Au5Pd6Fe (Cmmm) | r2SCAN meta-GGA | energy above the hull (EAH) 6 meV per atom | cohesive energy Ec 3.99 eV/atom | electronic DOS g(EF) 0.40 per eV per atom | bare electronic specific heat coefficient γ 11.4 mJ/(mol K²) | density 14.69 g/cm3 | ΔEf with SOC -0.131 eV/atom
Ag2Li2Cl5 (Ima2) | r2SCAN meta-GGA | energy above the hull (EAH) 68 meV per atom | cohesive energy Ec 2.90 eV/atom | electronic DOS g(EF) 0.49 per eV per atom | bare electronic specific heat coefficient γ 10.35 mJ/(mol K²) | density 3.21 g/cm3